DFT results

crystal; symmetry; method; double refraction for 589 nm light; refractive index n (λ = 589 nm); calculated offset of the absorption edge above E_g [eV]; measured
CsBrCl4; C2/m; an independent-particle absorption spectrum (r2SCAN+rVV10, shifted to HSE06's gap); 0.784; 2.04; 0.34; -
SbO2; Pnna; an independent-particle absorption spectrum (r2SCAN+rVV10, shifted to HSE06's gap); 0.117; 2.21; 0.14; SbO2 (phase not stated): refractive index 2 (at 589 nm, 298 K)